Computed values

* GaAlS3 (space group R32): PET-OMAD-S (machine-learned potential) lowest ω_opt(Γ) (< 0 if imaginary) 96.88 cm⁻¹, αV/3 (300 K) 9.583 ×10⁻⁶ K⁻¹, Grüneisen γ(300 K) 1.309, isobaric heat capacity at 300 K 111.80 J/(mol K), S(298.15 K) 127.15 J/(mol K)
* Nb2CoSi2 (space group Immm): r2SCAN convex hull distance ΔE_hull 0.0 meV/atom, cohesive energy Ec 6.07 eV/atom, DOS(EF) 0.56 per eV per atom, unenhanced Sommerfeld coefficient γ 6.65 mJ/(mol K²), calculated density 7.12 g/cm³
* Ca2Ni6GeC (space group R-3m): r2SCAN convex hull distance ΔE_hull 0.0 meV/atom, cohesive energy Ec 4.62 eV/atom, DOS(EF) 0.41 per eV per atom, unenhanced Sommerfeld coefficient γ 9.6 mJ/(mol K²), calculated density 6.18 g/cm³
* Sc6CO2N3 (space group C2/m): r2SCAN convex hull distance ΔE_hull 0.0 meV/atom, cohesive energy Ec 6.72 eV/atom, DOS(EF) 0.14 per eV per atom, unenhanced Sommerfeld coefficient γ 4.0 mJ/(mol K²), calculated density 4.30 g/cm³
* CaPd2B (space group P6222): r2SCAN convex hull distance ΔE_hull 77 meV/atom, cohesive energy Ec 4.69 eV/atom, DOS(EF) 0.49 per eV per atom, unenhanced Sommerfeld coefficient γ 4.64 mJ/(mol K²), calculated density 6.75 g/cm³
* La15In4Ga (space group P4/mmm): r2SCAN convex hull distance ΔE_hull 21 meV/atom, cohesive energy Ec 3.94 eV/atom, DOS(EF) 1.26 per eV per atom, unenhanced Sommerfeld coefficient γ 59.2 mJ/(mol K²), calculated density 6.74 g/cm³
* Sr3Au3Zn8 (space group Immm): r2SCAN convex hull distance ΔE_hull 79 meV/atom, cohesive energy Ec 2.34 eV/atom, DOS(EF) 0.42 per eV per atom, unenhanced Sommerfeld coefficient γ 14.0 mJ/(mol K²), calculated density 7.98 g/cm³, ΔHf (incl. SOC) -0.385 eV/atom
* Ti3Co5 (space group Cmmm), +1% uniaxial strain along [001]: PBEsol+DMFT Sommerfeld coefficient 21.480 mJ/(mol K²)